First-principles data

With a dielectric-dependent hybrid with spin–orbit coupling, we obtain for the AgTa₀.₇₅Nb₀.₂₅O₃/Sr₀.₅Ca₀.₅Hf₀.₂₅Sn₀.₇₅O₃ interface grown on SrTiO₃(001) (remark: this method failed a lab check: barrier for electrons) an electron barrier from the first layer into the second of 1.560 eV.

Calculations on the Ba₀.₅Ca₀.₅GeO₃/SrHf₀.₅Ti₀.₅O₃ interface grown on SrTiO₃(001) with a dielectric-dependent hybrid with spin–orbit coupling (remark: this method failed a lab check: barrier for electrons) yield an electron barrier from the first layer into the second of 2.468 eV.

With HSE06 with spin–orbit coupling, we obtain for the HgMgSe (12.5% Hg)/HgMgSe (25% Hg) interface grown on Hg₀.₂₅Mg₀.₇₅Se(001) an electron barrier from the first layer into the second of -0.283 eV and a computed second layer's gap of 2.11 eV.

With HSE06 with spin–orbit coupling, we obtain for the AlGaN (75% Al)/AlGaN (25% Al) interface grown on AlN(0001) an electron barrier from the first layer into the second of -0.668 eV, a computed first layer's gap of 5.042 eV and a computed second layer's gap of 3.856 eV.